Computed values

compound  symmetry  case  theory  remark  result
tetragonal iron(II,III) oxide  #141  double counting: following, kelvin: 600  PBEsol+DMFT at 600 K, paramagnetic  probably too wide  DMFT bandgap E_g in the PM phase 3.5 eV
NiCoFe2Se8  P21/c  double counting: fixed, kelvin: 600  PBEsol+DMFT at 600 K with a fixed double counting, paramagnetic  -  DMFT bandgap E_g in the PM phase 0.0 eV; correlation-induced mass enhancement calculated with DMFT 1.9; DMFT Sommerfeld coefficient per mole of formula units 50.0 mJ/(mol K²); largest long-lived local moment along one axis in paramagnetic DMFT 0.8 μ_B; largest instantaneous local magnetic moment along one axis from DMFT 1.62 μ_B
cubic NaMn3Nb4O12  #204  double counting: following, kelvin: 600  PBEsol+DMFT at 600 K, paramagnetic  -  DMFT bandgap E_g in the PM phase 0.0 eV; largest long-lived local moment along one axis in paramagnetic DMFT 4.8 μ_B; largest instantaneous local magnetic moment along one axis from DMFT 4.83 μ_B
rhombohedral LaPdO3  #148  double counting: following, kelvin: 600  PBEsol+DMFT at 600 K, paramagnetic  -  DMFT bandgap E_g in the PM phase 0.0 eV; correlation-induced mass enhancement calculated with DMFT 2.0; DMFT Sommerfeld coefficient per mole of formula units 23.4 mJ/(mol K²); largest long-lived local moment along one axis in paramagnetic DMFT 0.6 μ_B; largest instantaneous local magnetic moment along one axis from DMFT 1.27 μ_B
monoclinic CsRuSe2  #15  double counting: following, kelvin: 600  PBEsol+DMFT at 600 K, paramagnetic  -  DMFT bandgap E_g in the PM phase 0.0 eV; correlation-induced mass enhancement calculated with DMFT 1.3; DMFT Sommerfeld coefficient per mole of formula units 9.7 mJ/(mol K²); largest long-lived local moment along one axis in paramagnetic DMFT 0.5 μ_B; largest instantaneous local magnetic moment along one axis from DMFT 1.67 μ_B
tetragonal CrFeNi2  #131  double counting: fixed, kelvin: 600  PBEsol+DMFT at 600 K with a fixed double counting, paramagnetic  -  DMFT bandgap E_g in the PM phase 0.0 eV; correlation-induced mass enhancement calculated with DMFT 2.8; DMFT Sommerfeld coefficient per mole of formula units 47.1 mJ/(mol K²); long-lived local magnetic moment (DMFT) 1.7 μ_B; instantaneous local moment from dynamical mean-field theory 2.51 μ_B
tetragonal Mn6Ir2N  #123  double counting: fixed, kelvin: 600  PBEsol+DMFT at 600 K with a fixed double counting, paramagnetic  -  DMFT bandgap E_g in the PM phase 0.0 eV; largest long-lived local moment along one axis in paramagnetic DMFT 2.3 μ_B; largest instantaneous local magnetic moment along one axis from DMFT 2.94 μ_B
tetragonal CuRh2O4  -  double counting: following, kelvin: 600  PBEsol+DMFT at 600 K, paramagnetic  -  DMFT bandgap E_g in the PM phase 0.0 eV; correlation-induced mass enhancement calculated with DMFT 1.0; DMFT Sommerfeld coefficient per mole of formula units 20.5 mJ/(mol K²); largest long-lived local moment along one axis in paramagnetic DMFT 0.0 μ_B; largest instantaneous local magnetic moment along one axis from DMFT 1.06 μ_B
cubic YCu6O8  #225  double counting: following, kelvin: 600  PBEsol+DMFT at 600 K, paramagnetic  -  DMFT bandgap E_g in the PM phase 0.0 eV; largest long-lived local moment along one axis in paramagnetic DMFT 0.5 μ_B; largest instantaneous local magnetic moment along one axis from DMFT 0.89 μ_B
cubic perovskite SrCoO3  Pm-3m  double counting: following, kelvin: 600  PBEsol+DMFT at 600 K, paramagnetic  -  DMFT bandgap E_g in the PM phase 0.0 eV; largest long-lived local moment along one axis in paramagnetic DMFT 2.0 μ_B; largest instantaneous local magnetic moment along one axis from DMFT 2.38 μ_B
tetragonal NaNiSe  #129  double counting: fixed, kelvin: 600  PBEsol+DMFT at 600 K with a fixed double counting, paramagnetic  -  DMFT bandgap E_g in the PM phase 0.8 eV; largest long-lived local moment along one axis in paramagnetic DMFT 0.9 μ_B; largest instantaneous local magnetic moment along one axis from DMFT 1.03 μ_B
trigonal LaCoI  #164  double counting: following, kelvin: 600  PBEsol+DMFT at 600 K, paramagnetic  -  DMFT bandgap E_g in the PM phase 0.0 eV; correlation-induced mass enhancement calculated with DMFT 1.6; DMFT Sommerfeld coefficient per mole of formula units 14.1 mJ/(mol K²); largest long-lived local moment along one axis in paramagnetic DMFT 0.4 μ_B; largest instantaneous local magnetic moment along one axis from DMFT 1.46 μ_B